DFT results

At the r²SCAN level, In2Li3 (space group R-3m, rhombohedral) shows a volume of the unit cell (hexagonal axes) of 284.2 Å³ and a number of formula units Z of 3.